Computed values

At the PET-OMat-S (machine-learned potential) level, LaAu2ZnGe (space group I-4m2) shows a cell volume V of 215.4 Å³, a number of atoms in the cell of 10 and a volume per atom of 21.54 Å³.
According to MACE-MPA-0 (machine-learned potential), cubic perovskite cadmium titanate has a cell volume V (5 atoms) of 58.90 Å³.
At the DFT-PBE level, monoclinic YbCuGa3 (space group C2/m) shows a cell volume V (20 atoms) of 370.0 Å³ and a volume per atom of 18.50 Å³.
At the PET-OMat-S+D3(BJ) (machine-learned potential) level, rhombohedral InAl6N7 (space group R3m) shows a cell volume V (hexagonal axes, Z = 3) of 467.2 Å³ and a volume per atom of 11.12 Å³.
According to DFT (r2SCAN), orthorhombic dibismuth trimolybdenum dodecaoxide (Bi2Mo3O12) (space group Pbcn) has a cell volume V (68 atoms) of 1484 Å³ and a volume per atom of 21.83 Å³.
According to DFT (r2SCAN), CaRhH3 (space group Pm-3m) has a cell volume V (Z = 1) of 48.05 Å³ and a volume per atom of 9.610 Å³.
According to DFT (r2SCAN), Sr3AgGa3 (space group C2/m) has a cell volume V of 800.8 Å³ and a number of formula units Z of 4.
At the DFT (r2SCAN) level, rhombohedral CaCd2Zn2Te5 (space group R3m) shows a cell volume V (hexagonal axes) of 1021 Å³ and a number of atoms in the cell of 30.
At the DFT (r2SCAN) level, Zr6Co2N (space group P21/c) shows a cell volume V (Z = 2) of 324.5 Å³.
At the r2SCAN+rVV10 level, tetragonal ordered Mg0.5Zn0.5S (space group I-42d) shows a cell volume V (16 atoms) of 334.2 Å³.
According to PET-OMat-S (machine-learned potential), monoclinic Pd2MnNiO4 (space group C2/m) has a cell volume V of 184.8 Å³ and a number of atoms in the cell of 16.
At the r2SCAN+rVV10 level, rhombohedral CdAlSbSe (space group R3m) shows a cell volume V (hexagonal axes) of 343.6 Å³, a number of formula units Z of 3 and a volume per atom of 28.63 Å³.
According to PET-MAD-S 1.6 (machine-learned potential), D022 TiAl3 (space group I4/mmm) has a cell volume V of 125.2 Å³ and a number of formula units Z of 2.
According to DFT (r2SCAN), rhombohedral ScMo6As2Se6 (space group R-3) has a cell volume V (hexagonal axes) of 897.8 Å³, a number of atoms in the cell of 45 and a volume per atom of 19.95 Å³.